Calculated properties

formula & space group & theory & remark & result \\
\hline
ferroelectric LiTaO3 & R3c & r2SCAN meta-GGA & signs depend on the cell's orientation & ionic contribution to the clamped EO tensor element r33 22.6 pm/V; ionic contribution to the clamped EO tensor element r51 10.3 pm/V; ionic contribution to the clamped EO tensor element r13 6.93 pm/V; ionic contribution to the clamped EO tensor element r22 2.32 pm/V \\
SnP2S6 & R3 & r2SCAN and r2SCAN+rVV10 & signs depend on the cell's orientation & ionic contribution to the clamped EO tensor element r33 0.42 pm/V; ionic contribution to the clamped EO tensor element r22 0.25 pm/V; ionic contribution to the clamped EO tensor element r11 0.01 pm/V; ionic contribution to the clamped EO tensor element r51 0.14 pm/V; ionic contribution to the clamped EO tensor element r13 0.01 pm/V; ionic contribution to the clamped EO tensor element r41 0.02 pm/V \\